Simulation summary

hexagonal barium nickelate (101̄0)/trigonal SrMg₂Sb₂(0001) by r2SCAN+rVV10 → work of separation W_sep 1.02 J/m², shortest nearest-neighbour distance across the interface 2.02 Å, interfacial dipole shift -1.59 eV
α-BaCu₂Se₂(100)/tetragonal barium titanate (110) by r2SCAN+rVV10 → work of separation W_sep 1.48 J/m², shortest nearest-neighbour distance across the interface 2.53 Å, interfacial dipole shift 0.33 eV
P63mc GaN(11-20) on C2/c BiO2(100) by r2SCAN+rVV10 → work of separation W_sep 1.02 J/m², shortest nearest-neighbour distance across the interface 2.00 Å, interfacial dipole shift 1.64 eV
cubic BaNbO₃(100)/hexagonal ruthenium(101̄0) by r2SCAN+rVV10 → work of separation W_sep 3.19 J/m², shortest nearest-neighbour distance across the interface 2.12 Å, contact potential difference Φ(BaNbO₃) − Φ(Ru) -2.28 eV
cubic titanium nitride (100)/hexagonal Ta₄AlC₃(0001), lattice match 2 by r2SCAN+rVV10 → work of separation W_sep 2.53 J/m², shortest nearest-neighbour distance across the interface 2.21 Å, contact potential difference Φ(TiN) − Φ(Ta₄AlC₃) -2.08 eV
δ-TaNi₃(010)/monoclinic arsenic triselenide (010) by r2SCAN+rVV10 (remark: this method failed a lab check: work of separation) → work of separation W_sep 2.51 J/m²
P63/mmc C(0001) on Fm-3m KH(100) by r2SCAN+rVV10 (remark: this method failed a lab check: work of separation) → work of separation W_sep 0.228 J/m²
hexagonal neodymium(0001)/trigonal hafnium disulfide (0001) by r2SCAN+rVV10 (remark: this method failed a lab check: work of separation) → work of separation W_sep 2.41 J/m²
lead(001) on top of zircon-type hafnium silicate (100) by r2SCAN+rVV10 (remark: this method failed a lab check: a work of adhesion's change between two substrates) → work of separation W_sep 0.41 J/m², work of adhesion W_ad (at most 2γ_metal) 0.41 J/m², contact angle (CA) 96 deg
P63/mmc C(0001) on P63mc PbI2(0001) [4H polytype] by r2SCAN+rVV10 (remark: this method failed a lab check: work of separation) → work of separation W_sep 0.23 J/m²
Im-3m Cr(100) on Pbca PdSe2(001) by r2SCAN+rVV10 (remark: this method failed a lab check: work of separation) → work of separation W_sep 1.91 J/m²
ruthenium aluminide (110) on top of rhombohedral perovskite-type lanthanum aluminate (101̄0) by r2SCAN+rVV10 (remark: this method failed a lab check: a work of adhesion's change between two substrates) → work of separation W_sep 1.25 J/m², work of adhesion W_ad (at most 2γ_metal) 1.25 J/m², contact angle (CA) 122 deg
Cmc21 Ca3Ti2O7(110) on R-3c IrF3(01-12) by r2SCAN+rVV10 → work of separation W_sep 1.91 J/m², shortest nearest-neighbour distance across the interface 2.00 Å, interfacial dipole shift -2.56 eV
cubic barium oxide (100)/B1 holmium nitride (100) by r2SCAN+rVV10 → work of separation W_sep 0.589 J/m², shortest nearest-neighbour distance across the interface 2.23 Å, interfacial dipole shift -1.37 eV
hexagonal lead iodide (0001) [4H polytype]/trigonal InSiTe₃(0001) by r2SCAN+rVV10 → work of separation W_sep 0.178 J/m², shortest nearest-neighbour distance across the interface 3.85 Å, interfacial dipole shift -0.0173 eV
F-43m GaSb(110) on P42/mnm ZnF2(110) by r2SCAN+rVV10 → work of separation W_sep 0.340 J/m², shortest nearest-neighbour distance across the interface 2.00 Å, interfacial dipole shift -0.749 eV
β-Mn-type Mo₃Al₂C(100)/cubic tantalum carbide (100) by r2SCAN+rVV10 → work of separation W_sep 3.46 J/m², shortest nearest-neighbour distance across the interface 2.01 Å, contact potential difference Φ(Mo₃Al₂C) − Φ(TaC) 0.569 eV
rhombohedral NaInSe₂(101̄4)/tetragonal PZT 50/50 (110) [perovskite (100)] by r2SCAN+rVV10 → work of separation W_sep 1.05 J/m², shortest nearest-neighbour distance across the interface 2.42 Å, interfacial dipole shift 0.10 eV
monoclinic arsenic telluride (201)/tetragonal copper indium diselenide (110) by r2SCAN+rVV10 → work of separation W_sep 0.291 J/m², shortest nearest-neighbour distance across the interface 2.89 Å, interfacial dipole shift -0.702 eV
Fd-3m Si(100) on Pnma PbBr2(001) by r2SCAN+rVV10 → work of separation W_sep 0.70 J/m², shortest nearest-neighbour distance across the interface 2.34 Å, interfacial dipole shift 0.87 eV
F-43m SiC(100) on Pm-3m Ca3BiN(100) by r2SCAN+rVV10 → work of separation W_sep 2.55 J/m², shortest nearest-neighbour distance across the interface 1.64 Å, interfacial dipole shift 2.89 eV
tetragonal dimolybdenum nitride (100)/cubic potassium selenide (110) by r2SCAN+rVV10 (remark: this method failed a lab check: work of separation) → work of separation W_sep 0.87 J/m²
orthorhombic barium zinc oxysulfide (010)/MoSi2-type OsAl₂(001) by r2SCAN+rVV10 → work of separation W_sep 1.07 J/m², shortest nearest-neighbour distance across the interface 2.36 Å, interfacial dipole shift 0.20 eV
nickel(001) on top of δ-MoN-type molybdenum mononitride (0001) by r2SCAN+rVV10 → work of separation W_sep 3.91 J/m², work of adhesion W_ad (at most 2γ_metal) 3.91 J/m², contact angle (CA) 70 deg, separation between the metal and substrate slabs 1.17 Å
Pd(001) on LaAlO3(10−10) (rhombohedral perovskite structure) by r2SCAN+rVV10 (remark: this method failed a lab check: a work of adhesion's change between two substrates) → work of separation W_sep 1.28 J/m², work of adhesion W_ad (at most 2γ_metal) 1.28 J/m², contact angle (CA) 113 deg
hexagonal ruthenium(0001)/rhombohedral sodium azide (011̄2) by r2SCAN+rVV10 (remark: this method failed a lab check: work of separation) → work of separation W_sep 0.629 J/m²
Fm-3m Cu(111) on R-3m PtCoO2(0001), fit 4 by r2SCAN+rVV10 → work of separation W_sep 5.02 J/m², shortest nearest-neighbour distance across the interface 2.40 Å, contact potential difference Φ(Cu) − Φ(PtCoO₂) -0.146 eV
I4/mmm Rb2HgO2(101) on I41/amd YVO4(100) by r2SCAN+rVV10 → work of separation W_sep 0.52 J/m², shortest nearest-neighbour distance across the interface 2.14 Å, interfacial dipole shift -2.36 eV
6H SiC(0001)B on R3m MoS2(0001) by r2SCAN+rVV10 → work of separation W_sep 0.67 J/m², shortest nearest-neighbour distance across the interface 2.28 Å, interfacial dipole shift 0.26 eV
iron(110) on top of rhombohedral trifluoride-type aluminum fluoride (011̄2) by r2SCAN+rVV10 (remark: this method failed a lab check: a work of adhesion's change between two substrates) → work of separation W_sep 0.64 J/m², work of adhesion W_ad (at most 2γ_metal) 0.64 J/m², contact angle (CA) 141 deg
P63/mmc Ti(0001) on P63/mmc MoSe2(0001), fit 2 by r2SCAN+rVV10 (remark: this method failed a lab check: work of separation) → work of separation W_sep 1.69 J/m²
hexagonal tungsten disulfide (0001)/triclinic calcium pyrovanadate (001) by r2SCAN+rVV10 → work of separation W_sep 0.342 J/m², shortest nearest-neighbour distance across the interface 2.80 Å, interfacial dipole shift -0.135 eV